formula	symmetry	functional	density of states at the Fermi level with spin-orbit coupling [per eV per atom]
BaAg2AuBr8	P-1	r2SCAN+rVV10	0.29